Simulation summary

When beryllium chromate (BeCrO4) in I-4, No. 82 is calculated with r2SCAN+U, the ΔH_f is -2.04 eV atom⁻¹. When the barium zirconium tantalum oxide Ba8Zr3Ta4O24 in R-3m, No. 166 is calculated with r2SCAN (on a learned potential's structures, which DFT didn't relax again where its forces were small, with any size correction from that potential's own relaxations), the diffusion barrier of interstitial copper along the most favourable path is 2.24 eV. We ran r²SCAN on Al5O6(BO3) in Cmc21 (at 600 K) and found that its median heat-carrier MFP is 25 nm, its median velocity of the phonons responsible for heat conduction is 4.9 km/s and its median lifetime of heat-carrying phonons is 3.9 ps. When intermetallic RhAu6Zn12 in R-3m, No. 166 is calculated with r²SCAN, the atomic volume is 16.1 A^3/atom. We ran r²SCAN on MnRuSi2 in P4/mmm and found that its B_0 is 259 GPa. When RbCuTeS3 in Pmn21, No. 31 is calculated with r2SCAN+rVV10, the shear modulus G is 13 GPa and the Young's modulus of elasticity is 33 GPa. When TlFeI3 in Pnma is calculated with r2SCAN+U+rVV10, the Tl 6s electron count per atom (filled states) is 2.0, the band center ε_6s − E_VBM of occupied Tl states is -4.17 eV, the Tl 6p electron count per atom (filled states) is 1.0, the Fe 3d electron count per atom (filled states) is 6.3, the band center ε_3d − E_VBM of occupied Fe states is -4.08 eV and the I 5p electron count per atom (filled states) is 5.4. When the copper zinc manganese telluride Cu2ZnMnTe4 in I-42m, No. 121 is calculated with r2SCAN+rVV10, the total magnetic moment per atom is 0.39 μB/atom. When NpSe2Br2 in C2/m, No. 12 is calculated with r2SCAN+rVV10, the effective mass m_n* for electrons 2° away from [101] is 2.3 mₑ, the electron mass parallel to the b-axis is 9.0 mₑ and the effective mass m_n* for electrons 3° away from [10−1] is 30 mₑ. We ran r²SCAN on intermetallic Co2AlIn in P-3m1, No. 164 and found that its atomic volume is 13.3 A^3/atom. We ran r2SCAN+rVV10 on Li3NiCoMnO6 in C2, No. 5 (remark: without LO-TO splitting) and found that its highest phonon wavenumber at q = 0 (without LO–TO splitting) is 614 cm-1. We ran r2SCAN with HSE06 band edges on a vacancy on the Ge sublattice in CuAlGeS4 in I-4, No. 82 (remark: further charges may be stable) and found that its ZPL energy for hole capture by the -1 charge state is 2.01 eV, its Franck–Condon shift for hole capture at charge -1 is 0.90 eV, its ⟨ħω⟩ (h⁺ capture, initial q = -1) is 17 meV, its lower-bound estimate of the Huang–Rhys parameter S for hole trapping in charge state -1 is 52.9, its classical barrier for nonradiative hole capture in charge state -1 is 0.34 eV and its luminescence band maximum for radiative capture of a hole by the defect with charge -1 is 1.11 eV.